Q: What does WC give for Ta3Ag (Pm-3m)?
A: The cell volume V is 69.84 Å³ and the number of atoms in the cell is 4.

Q: What does DFT-HSE06 give for monoclinic Na18PtV5Cl36 (#3)?
A: The cell volume V (Z = 1) is 1544 Å³.

Task: estimate the PET-OMat-S (machine-learned potential) result for monoclinic NbV3Co4Si4 (#6).
Answer: volume of the conventional unit cell 149.3 Å³, number of atoms in the cell 12 and volume per atom 12.44 Å³

Q: What does vdW-DF give for orthorhombic In2GaAlN4 (#42)?
A: The cell volume is 900.1 Å³ and the number of atoms in the cell is 64.

Task: estimate the BEEF-vdW result for TiRu7 (P-6m2).
Answer: unit cell volume 113.4 Å³ and number of formula units Z 1

Q: What does DFT-PBEsol give for trigonal Ba2Rh (#164)?
A: The cell volume V is 120.2 Å³ and the number of formula units Z is 1.

Task: estimate the GAM result for tetragonal Li3ZnSc8Ni4 (#139).
Answer: unit cell volume 588.9 Å³, number of atoms in the cell 32 and volume per atom 18.40 Å³

Q: What does DFT (LDA) give for hexagonal TiAl (#187)?
A: The unit cell volume is 31.30 Å³ and the number of formula units Z is 1.

Task: estimate the DFT-PBE result for AlTaO4 (P2/c).
Answer: unit cell volume (12 atoms) 124.0 Å³ and volume per atom 10.34 Å³

Task: estimate the DFT-r2SCAN result for tetragonal Y5Ni2Cu (#140).
Answer: unit cell volume 744.0 Å³ and number of formula units Z 4

Q: What does DFT-r2SCAN give for cubic La3Pt3Bi4 (#220)?
A: The unit cell volume is 1070 Å³, the number of formula units Z is 4 and the volume per atom is 26.74 Å³.

Task: estimate the PET-MAD-S 1.6 (machine-learned potential) result for monoclinic WNb2C3 (#8).
Answer: unit cell volume 135.4 Å³ and number of formula units Z 2